LaRuSi2 (010) [P21/m, #11] (film 6.1 angstroms in thickness) was studied in GGA-PBEsol, where its surface energy per unit area equals 1.62 J m⁻².
NpB4 (100) [P4/mbm, #127] (NpB termination above B) was studied in r2SCAN meta-GGA, where its surface energy per unit area equals 2.59 J m⁻².
Cs2BeGeTe4 (10-1) [C2/c, #15] was studied in r2SCAN+rVV10, where its surface energy per unit area equals 0.26 J m⁻².